First-principles data

With r2SCAN + SOC, we obtain for ordered Ba0.75Ca0.25O in Amm2 a valence spin splitting of 0.00 meV and a conduction spin splitting of 0.00 meV.

Calculations on the Zr-Cu-Zn compound Zr3CuZn2 in P4mm with r²SCAN yield a resistivity from phonons at 300 K (in the basal plane) of 58.01 μΩ cm, a resistivity from phonons at 300 K (along c) of 60.70 μΩ cm, an electron-phonon coupling constant λ of 0.518 and an electrons' mean free path at 300 K of 4.906 nm.